[r2SCAN] monoclinic Y₅PdS₄ (space group C2/m): volume of the conventional unit cell = 436.8 Å³, number of formula units Z = 2
[r2SCAN+U] monoclinic NbV₂O₆ (space group Cc): unit-cell volume (36 atoms) = 427.0 Å³
[PBEsol] orthorhombic Al₃As₂Sb (space group Pmn2₁): unit-cell volume = 297.6 Å³, number of formula units Z = 2, volume per atom = 24.80 Å³
[PET-OMAD-S (machine-learned potential)] CsRbTeBr6 (space group F-43m): unit cell volume (36 atoms) = 1256 Å³, volume per atom = 34.88 Å³
[MACE-MPA-0 (machine-learned potential)] tetragonal BiTaSe₄ (space group I4₁/a): cell volume (24 atoms) = 689.7 Å³, volume per atom = 28.74 Å³
[SCAN] BaPt2Cu4 (space group I4/mmm): conventional cell volume = 220.5 Å³, number of atoms in the cell = 14, volume per atom = 15.75 Å³
[r2SCAN] monoclinic SrVO₃F (space group P2₁/m): cell volume V (Z = 2) = 181.3 Å³
[SevenNet-l3i5 (machine-learned potential)] orthorhombic Mo₂TiCrN₄ (space group Imma): unit cell volume = 310.2 Å³, number of formula units Z = 4
[r2SCAN+U+rVV10] rhombohedral CsMn₂PuCl₈ (space group R3̄): volume of the unit cell (hexagonal axes, 36 atoms) = 1032 Å³
[PET-OMAD-S (machine-learned potential)] Cd4SeTe3 (space group R3m): unit cell volume (hexagonal axes) = 783.8 Å³, number of atoms in the cell = 24
[r2SCAN] rhombohedral NbAg (space group R3̄m): cell volume V (hexagonal axes, Z = 3) = 105.5 Å³
[r2SCAN+rVV10] Sc2SnTe5 (space group C2/m): volume of the conventional unit cell (96 atoms) = 3000 Å³
[HSE06] monoclinic KNaTiO₃ (space group C2/c): unit cell volume (Z = 4) = 344.9 Å³
[LDA] hexagonal Be₅Ti (space group P6/mmm): unit cell volume (Z = 1) = 54.02 Å³
[r2SCAN] hexagonal Ti₅Ga (space group P6̄2m): unit-cell volume = 99.96 Å³, number of formula units Z = 1
[PBEsol] orthorhombic Nb₃Co₄Ge₄ (space group Immm): unit cell volume (Z = 2) = 298.9 Å³
[r2SCAN] tetragonal Ti₂CuPb (space group P4/mmm): unit cell volume = 68.28 Å³, number of formula units Z = 1
[r2SCAN+U] monoclinic SrMnF₅ (space group C2/c): unit cell volume (Z = 4) = 450.2 Å³
[PBE] rhombohedral ErOBr (space group R3̄m): volume of the unit cell (hexagonal axes) = 410.2 Å³, number of formula units Z = 6
[HSE06] NaBi4Cu3W8O32 (space group P-1): unit-cell volume (Z = 1) = 645.6 Å³, volume per atom = 13.45 Å³
[r2SCAN+rVV10] monoclinic Si₂BP (space group Cc): volume of the unit cell (Z = 4) = 244.8 Å³
[HSE06] trigonal SnNi₂S₃ (space group P3̄m1) (remark: doubtful): unit cell volume = 222.2 Å³, number of formula units Z = 2
[r2SCAN] orthorhombic Sr₃GaO₂ (space group Pmmn): cell volume (Z = 12) = 1541 Å³
[MACE-MPA-0 (machine-learned potential)] monoclinic Pb₃Sn₃SeS₅ (space group Cm): volume of the unit cell (24 atoms) = 668.6 Å³, volume per atom = 27.86 Å³
[PBEsol+D3(BJ)] orthorhombic Ag₃NbSe₂Te₂ (space group Fmm2) (remark: doubtful: it relaxed to a cell whose proportions differ from the given one's by over 8%): volume of the conventional unit cell (32 atoms) = 740.8 Å³
[PBE] Sr2TiHfO6 (space group P4/mmm): cell volume (10 atoms) = 132.3 Å³
[PBE] orthorhombic Cs₃LiPb₄ (space group Cmcm): unit-cell volume = 1481 Å³, number of formula units Z = 4
[r2SCAN] Ni2GeSi (space group P21): unit cell volume (8 atoms) = 95.65 Å³
[PBEsol] tetragonal plutonia (space group I4₁/amd): cell volume (12 atoms) = 198.9 Å³
[PBE+D3(BJ)] Sn2PtSe6 (space group P-3m1): unit cell volume (Z = 1) = 210.9 Å³
[vdW-DF-cx] Cd4S2SeTe (space group R3m): volume of the unit cell (hexagonal axes, 24 atoms) = 675.5 Å³, volume per atom = 28.14 Å³
[r2SCAN] orthorhombic Pd₃Ge (space group Cmcm): unit cell volume = 244.3 Å³, number of formula units Z = 4